[r²SCAN] AgGeF6 (space group P-1): C44 = 27.7 GPa, C55 = 31.1 GPa, C66 = 18.9 GPa, C14 = 14.2 GPa, C15 = -7.4 GPa, C16 = 2.3 GPa
[r²SCAN] monoclinic Ba-Pd-Ag compound Ba2PdAg2 (space group C2/m, #12): C44 = 14.5 GPa, C55 = 16.5 GPa, C66 = 13.8 GPa, C15 = -3.2 GPa, C25 = -4.1 GPa, C35 = -4.3 GPa
[r²SCAN] Cu2V2O7 (space group P-1): C44 = 42.7 GPa, C55 = 58.3 GPa, C66 = 46.7 GPa, C14 = -3.7 GPa, C15 = 33.6 GPa, C16 = 9.3 GPa
[r²SCAN] tetragonal scandium cobalt gallium boride (Sc2Co5GaB2) (space group P4/mbm, #127): C11 = 338 GPa, C12 = 119 GPa, C13 = 110 GPa, C33 = 321 GPa, C44 = 119 GPa, C66 = 126 GPa
[r²SCAN] monoclinic Nb6C5 (space group C2/m): C46 = 26.6 GPa
[r²SCAN+rVV10] monoclinic tantalum sulfide (TaS3) (space group P2_1/m, #11): C44 = 43.4 GPa, C55 = 42.5 GPa, C66 = 30.4 GPa, C15 = 18.7 GPa, C25 = 13.0 GPa, C35 = 46.7 GPa
[r²SCAN] orthorhombic Ca-In-Ga compound Ca4InGa3 (space group Pmm2, #25): C44 = 40.8 GPa, C55 = 21.0 GPa, C66 = 42.3 GPa
[r²SCAN+rVV10 and r²SCAN] monoclinic Ag2In2SeS3 (space group C2, #5): C44 = 17.9 GPa, C55 = 11.4 GPa, C66 = 19.7 GPa, C15 = -7.0 GPa, C25 = -0.6 GPa, C35 = 3.7 GPa